Simulation summary

When tetragonal Cd1 K2 O4 Zr1 in No. 82 is calculated with DFT (PBEsol), the ε(0) is 8.7.

We ran vdW-DF-C09 on In substituting for Zn in ZnTiNb2O8 in P2 (1 in 4) (remark: doubtful) and found that its total spin magnetic moment of the cell is 0.439 μ_B and its largest on-site spin moment is 0.067 μ_B.

We ran HISS on SnZrMoSe6 in P3m1 and found that its computed bandgap energy is 0.00 eV.

We ran DFT (r2SCAN) on YScTeO6 in P-31c (at 300 K) and found that its lattice thermal conductivity (k$_L$) is 9.6 W/(m·K), its κ$_{lat}$ without phonon-isotope scattering is 9.6 W/(m·K), its κ$_{ph}$ with boundary scattering for 100 nm grains is 5.8 W/(m·K), its lattice contribution to the thermal diffusivity is 4.0 mm²/s, its ρc_v is 2.39 MJ/(m³ K) and its heat-capacity-weighted mean anharmonic linewidth relative to frequency (%) is 1.2.

We ran GLLB-SC on rock-salt NaBr in Fm-3m (on the r2SCAN+rVV10 structure) and found that its computed bandgap energy is 7.92 eV. In the lab, NaBr (Fm-3m) shows a band gap of 7.5 eV (NaCl structure).

We ran r²SCAN+rVV10 with HSE06 band edges on Os(0001) on a GaN(11−20) substrate and found that its electron injection barrier is 1.32 eV.

We ran r²SCAN+rVV10 on trigonal Cl6 Cs1 Hg1 Pa1 in No. 163 and found that its shortest Pa–Cl bond length is 2.55 angstrom, its shortest Hg–Cl bond length is 3.51 angstrom and its shortest Cs–Cl bond length is 3.84 angstrom.

When orthorhombic Be4 Hg1 S3 Se2 in No. 44 is calculated with hybrid DFT (HSE06), the computed lowest direct bandgap is 2.866 eV.

When hexagonal Bi2 Mn1 Sc3 Zr3 in No. 189 is calculated with DFT (r2SCAN), the electron occupation of the 6s subshell per bismuth atom is 1.6, the mean energy of the filled bismuth 6s states measured from the Fermi level is -11.47 eV, the electron occupation of the 6p subshell per bismuth atom is 3.9 and the mean energy of the filled bismuth 6p states measured from the Fermi level is -3.11 eV.

We ran DFT (PBEsol) on a neutral Rh-on-Ir antisite in orthorhombic Ir1 Mo2 Rh5 in No. 38 (32-site supercell, all Δμ = 0 relative to the elemental phases) and found that its energy of formation is 0.15 eV.

When GeSi2S6 in C2/c is calculated with DFT (r2SCAN), the E$_{form}$ is -0.58 eV per atom.

When tetragonal Al2 As1 Cu1 Se2 in No. 119 is calculated with HSE06+D3, the volume is 21.4 Å3/atom.

When MoRh2 in Pnma is calculated with DFT (r2SCAN), the Mo 4d projected DOS at the Fermi level (states/eV per Mo atom) is 0.65 and the Rh 4d projected DOS at the Fermi level (states/eV per Rh atom) is 0.52.

We ran hybrid DFT (HSE06) on hexagonal Mo3 S4 Se2 in No. 187 and found that its computed lowest direct bandgap is 1.21 eV and its computed band gap in the presence of spin-orbit coupling is 1.19 eV.

We ran DFT (r2SCAN) on hexagonal Ge2 Hf1 in No. 180 and found that its K$_0$ is 126 GPa.

When orthorhombic Cd1 In1 Si2 Sr4 in No. 25 (superlattice, 2/2 stacking) is calculated with PET-OMAD-S (machine-learned potential), the E$_{form}$ is -0.39 eV per atom.

We ran DFT (r2SCAN) on Ag5Zn2 in C2/c and found that its shortest Ag–Zn bond length is 2.76 angstrom.

When tetragonal Be1 Ge1 Sb2 in No. 122 is calculated with r²SCAN+rVV10, the magnitude of the Ge quadrupole coupling constant is 1.28 MHz, the highest zero-field quadrupole resonance frequency of the Ge nuclei is 0.213 MHz, the antimony electric field gradient (V$_{zz}$) is -32.7 ×10²¹ V/m², the η$_Q$(Sb) is 0.62, the magnitude of the Sb quadrupole coupling constant is 430 MHz and the highest zero-field quadrupole resonance frequency of the Sb nuclei is 121 MHz.

When K4ThS4 in C2/m is calculated with hybrid DFT (HSE06), the computed lowest direct bandgap is 3.024 eV, the Hill shear modulus is 11.40 GPa, the modulus of elasticity (Hill average) is 29.10 GPa, the ν$_{VRH}$ is 0.276, the polycrystalline longitudinal sound velocity is 3.594 km/s and the polycrystalline transverse sound velocity is 1.999 km/s.

When rhombohedral Ag2 Ga1 Sc4 Zn1 in No. 166 is calculated with DFT (r2SCAN), the shortest Sc–Ag bond length is 2.88 angstrom, the shortest Sc–Ga bond length is 2.93 angstrom and the shortest Sc–Zn bond length is 2.93 angstrom.

We ran DFT (r2SCAN) on amorphous Zr$_{54}$W$_{28}$Al$_{18}$ (at.%) (remark: a learned potential made the glass) and found that its density is 8.83 g/cm^3.

We ran r²SCAN+rVV10 on rocksalt TmBi and found that its K$_0$ is 64 GPa.

We ran DFT (r2SCAN) on monoclinic As4 B2 Ga1 In1 in No. 8 and found that its unit cell dimension a is 12.36 angstrom, its lattice parameter b is 3.718 angstrom, its unit-cell parameter c is 6.688 angstrom, its density is 5.533 g/cm^3, its average nearest-neighbor distance ⟨d$_{NN}$⟩ is 2.205 angstrom and its β angle of the conventional unit cell is 98.90 degrees.

We ran DFT (r2SCAN) on YGeTaO6 in P-31c (remark: doubtful) and found that its hole effective mass m$_h$* harmonically averaged over directions is 2.409 m₀.

We ran r²SCAN+rVV10 with HSE06 band edges on I4$_1$/amd NbBO$_4$(100) with a R-3m RbSmO$_2$(0001) overlayer (remark: 4f levels left out) and found that its band offset VBM(RbSmO$_2$) − VBM(NbBO$_4$) is 3.16 eV and its band offset CBM(RbSmO$_2$) − CBM(NbBO$_4$) is 3.74 eV.

We ran DFT (r2SCAN) on monoclinic Ni3 Pt1 Si4 in No. 6 and found that its L* is 75, its a* (CIELAB colour) is -2, its b* coordinate in CIELAB colour space is 1 and its metric chroma C*$_{ab}$ is 3.

When positive charge carriers (holes) in monoclinic Al1 O6 Sc1 Y2 in No. 14 is calculated with r²SCAN+SOC, the maximum PF/τ at 300 K is 12 ×10¹⁰ W/(m K² s), the maximum PF/τ at 600 K is 23 ×10¹⁰ W/(m K² s) and the maximum PF/τ at 900 K is 27 ×10¹⁰ W/(m K² s).

We ran DFT (r2SCAN) on trigonal C2 Hf3 Sb2 Ti1 in No. 156 and found that its shortest Ti–C bond length is 2.22 angstrom, its shortest Hf–C bond length is 2.28 angstrom, its shortest Ti–Sb bond length is 2.86 angstrom and its shortest Hf–Sb bond length is 2.98 angstrom.

When trigonal F2 O6 P2 Te1 in No. 147 is calculated with r²SCAN+rVV10, the shortest P–O bond length is 1.52 angstrom, the shortest P–F bond length is 1.54 angstrom and the shortest Te–O bond length is 2.15 angstrom.

When monoclinic Au1 Ba1 Sc1 Se3 in No. 11 is calculated with r²SCAN+rVV10, the K$_0$ is 52 GPa.

When orthorhombic As1 Ca1 N1 Zn2 in No. 63 is calculated with DFT (r2SCAN), the E$_{form}$ is -0.58 eV per atom.

When the (01-1) surface plane of triclinic Ag1 F6 Pd1 in No. 2 (outermost layer F, subsurface F and F, from the bulk band edges) is calculated with hybrid DFT (HSE06), the conduction band minimum below the vacuum level is 7.32 eV.